First-principles data

[r2SCAN+rVV10] cubic PtAs2(100) covered by cubic CdS(100): W_sep = 0.942 J m⁻², shortest nearest-neighbor distance across the interface = 2.56 Å, interface dipole Δ = -0.813 eV
[r2SCAN+rVV10] trigonal Se(10-10) covered by cubic ZnTe(111)B: W_sep = 0.328 J m⁻², shortest nearest-neighbor distance across the interface = 2.43 Å, interface dipole Δ = 1.04 eV
[r2SCAN+rVV10] cubic SiGe(110) covered by orthorhombic Sr2Sn(100): W_sep = 1.46 J m⁻², shortest nearest-neighbor distance across the interface = 2.57 Å, interface dipole Δ = -2.84 eV
[r2SCAN+rVV10] tetragonal PtS(110) covered by trigonal Ti2O(10-10) (remark: this method failed a lab check: work of separation): W_sep = 4.37 J m⁻²